{"formula": "N2WZn", "sg": "No. 186", "xc": "PBEsol", "E_form [eV atom⁻¹]": -0.4}